DFT results

| Crystal | Symmetry | Case | observed | Theory | Remark | Result |
|---|---|---|---|---|---|---|
| Cl1 Cr1 O3 Rb1 | P21/c | (100) surface, O-terminated, with Rb beneath, from the bulk band edges | - | r²SCAN | - | surface ionization energy 7.7 eV |
| Fr2ZrBr6 | Fm-3m | - | - | r²SCAN+rVV10 | - | distance to the next valence band 0.00 eV |
| TiAlN2 (110) [rock salt (100)]/Sr2Si (001) interface | - | - | - | r²SCAN+rVV10 | - | shortest distance across 2.37 Å; interface dipole 0.51 eV |
| a-Mo-Cu-Al (36 at.% Cu and 22 at.% Al, balance Mo) | - | - | - | r²SCAN | a learned potential made the glass; the alloy has partly unmixed; this method failed its lab check | total thermal conductivity (600 K) 10.1 W/(m K) |
| MgPd2Zn10 | Fmmm | - | - | r²SCAN | - | resistivity times mean free path along worst axis 13.8 ×10⁻¹⁶ Ω m² |
| hexagonal La2O3 | P-3m1 | Hf on La's site next to a vacancy of La | - | HSE06 | Hf_La–v_La(-4) may not be converged | binding energy (positive if they attract) (Hf_La(-1) + v_La(-3) → Hf_La–v_La(-4)) 0.18 eV |
| cubic NbN | - | - | NbN (phase not stated): formation enthalpy = -235.9 kJ/mol, or -1.222 eV/atom (298 K) | PET-MAD (a learned potential that was trained on r²SCAN), at its own relaxed structure and not DFT's | - | energy of formation -1.1 eV per atom |
| gallium nitride (GaN) | - | Sn–Sn complex (SnGa–SnGa) | - | HSE06 | - | transition level above valence band (+2/+1) 3.06 eV; transition level below conduction band (+2/+1) 0.13 eV |
| lanthanum yttrium oxide (La3Y13O24) | C2 | - | - | r²SCAN | - | electron Frohlich coupling 2.12; electron polaron binding 154 meV; electron polaron mass 0.97 m_e; hole Frohlich coupling 5.57; mean longitudinal polar phonon 71 meV |
| YTa4C4 | I4/m | - | - | r²SCAN | metallic, and in good metals electrons carry most of the heat | bulk over shear modulus 1.50; longitudinal sound speed 6.08 km/s; transverse sound speed 3.61 km/s; mean sound speed 4.00 km/s; Debye temperature 505 K; minimum lattice thermal conductivity 1.3 W/(m K) |
| TbPO4 | I41/amd | - | - | optB88-vdW, under hydrostatic pressure | - | bulk modulus 145 GPa |
| potassium sodium lanthanum bromide (K2NaLaBr6) | P21/c | - | - | r²SCAN+rVV10 | - | calculated least direct gap 4.61 eV |
| S2 Se1 Sn2 Te1 | P3m1 | - | - | r²SCAN+rVV10 | - | lowest optical phonon at the zone centre (negative if imaginary) 22.44 cm⁻¹ |
| YCrO3 | Pnma | (001) surface, ending in 2 O over O | - | r²SCAN+U | - | surface energy 1.8 J/m² |
| Ba6 S1 Se3 Te2 | C2/m | holes in the valence band | - | r²SCAN+SOC | - | highest power factor over relaxation time (300 K) 5.6 ×10¹⁰ W/(m K² s); highest power factor over relaxation time (600 K) 17 ×10¹⁰ W/(m K² s); highest power factor over relaxation time (900 K) 26 ×10¹⁰ W/(m K² s) |
| NaBr (100)/AgBr (100) interface | - | - | - | r²SCAN+rVV10 | - | work of separation 0.565 J/m²; shortest distance across 2.93 Å; interface dipole -0.509 eV |
| B1 Be1 Sc2 Se1 | P-6m2 | (0001) surface | - | r²SCAN | - | surface energy 1.1 J/m² |
| Lu1 Na1 Po2 | R-3m | uniaxial [11-20] strain of +2.4% | - | PBEsol | doubtful | mean electronic relative permittivity 9.456; long-wavelength refractive index (mean over directions) 3.075 |
| NiAs-type NiTe | P63/mmc | - | - | r²SCAN | - | vibrational free energy (50 K) 22 meV/atom; vibrational free energy (100 K) 17 meV/atom; vibrational free energy (200 K) -7 meV/atom; vibrational free energy (298 K) -43 meV/atom; vibrational free energy (600 K) -197 meV/atom; vibrational free energy (1000 K) -462 meV/atom |
| copper indium gallium oxide (Cu2InGaO4) | P-3m1 | - | - | r²SCAN | - | energy of formation -1.4 eV per atom |
| beta-Sb2O3 | - | - | - | r²SCAN+rVV10 | - | shear modulus 30 GPa; Young's modulus 69 GPa |
| titanium tantalum carbide (TiTaC) | F-43m | - | - | r²SCAN | - | calculated band gap 0.0 eV |
| intermetallic Sc5Ru6Sn | Cmmm | - | - | r²SCAN | - | elastic constant (C11) 246 GPa; elastic constant (C12) 130 GPa; elastic constant (C13) 106 GPa; elastic constant (C22) 246 GPa; elastic constant (C23) 105 GPa; elastic constant (C33) 273 GPa |
| beta-NaFeO2-type CdGeN2 | - | substitutional Sb on the Ge site (SbGe), μi fixed by the host's decomposition phases | - | r²SCAN with HSE06 band edges | further charges may be stable | formation energy with Fermi level in mid gap 1.02 eV |
| Ir (111)/CuAl2 (110) interface | - | - | - | r²SCAN+rVV10 | - | work of separation 5.30 J/m²; shortest distance across 2.47 Å; contact potential 1.05 eV |
| Sr2YHfAs4 | P2/m | - | - | r²SCAN+rVV10 | - | states at the Fermi level per eV per atom of its element (Sr 4d) 0.17; states at the Fermi level per eV per atom of its element (Y 4d) 0.15; states at the Fermi level per eV per atom of its element (Hf 5d) 0.13; states at the Fermi level per eV per atom of its element (As 4s) 0.004; states at the Fermi level per eV per atom of its element (As 4p) 0.50 |
| ScNi5Ge2 | Immm | - | - | r²SCAN | - | colour CIELAB (L*) 79; colour CIELAB (a*) 4; colour CIELAB (b*) 6; colour CIELAB (C*) 7 |
| uranium rhodium antimonide (U3Rh3Sb4) | I-43d | - | - | r²SCAN | - | states at the Fermi level 1.02 per eV per atom |
| As2 O11 Te3 | P-1 | holes in the valence band | - | HSE06+SOC | - | highest power factor over relaxation time (300 K) 7.9 ×10¹⁰ W/(m K² s); highest power factor over relaxation time (600 K) 17 ×10¹⁰ W/(m K² s); highest power factor over relaxation time (900 K) 21 ×10¹⁰ W/(m K² s) |
| Rb2ZrTiS5 | Cmc21 | - | - | r²SCAN+rVV10 | - | field gradient Vzz (Zr) 5.66 ×10²¹ V/m²; field gradient's asymmetry (Zr) 0.70; quadrupole coupling size (Zr) 24.1 MHz; highest NQR line (Zr) 6.70 MHz; field gradient Vzz (Ti) -3.34 ×10²¹ V/m²; field gradient's asymmetry (Ti) 0.67 |
| intermetallic Ti5VMn6 | Immm | - | - | r²SCAN | - | plasma frequency 4.32 eV; rms Fermi velocity 3.41 ×10⁵ m/s; resistivity times mean free path 10.0 ×10⁻¹⁶ Ω m²; lowest plasma frequency 4.00 eV; highest plasma frequency 4.70 eV; resistivity times mean free path along best axis 7.94 ×10⁻¹⁶ Ω m² |
| lithium strontium nickel hydride (Li2SrNiH8) | P-3m1 | - | - | r²SCAN | - | calculated band gap 0.7 eV |